DFT results

Q: What does r²SCAN give for V5Cr4Pd (space group P4/mmm)?
A: The reflectance (450 nm) is 58 %, the reflectance (550 nm) is 54 %, the reflectance (633 nm) is 50 % and the reflectance (650 nm) is 50 %.

Q: What does r²SCAN give for ScFeCoP2 (space group I-4m2)?
A: The reflectance (450 nm) is 46 %, the reflectance (550 nm) is 48 %, the reflectance (633 nm) is 46 % and the reflectance (650 nm) is 46 %.

Q: What does r²SCAN give for Fe2CoRh (space group P4/mmm)?
A: The reflectance (450 nm) is 55 %, the reflectance (550 nm) is 52 %, the reflectance (633 nm) is 50 % and the reflectance (650 nm) is 50 %.

Q: What does r²SCAN give for ZrTa3N6 (space group P21/m)?
A: The reflectance (450 nm) is 37 %, the reflectance (550 nm) is 32 %, the reflectance (633 nm) is 29 % and the reflectance (650 nm) is 29 %.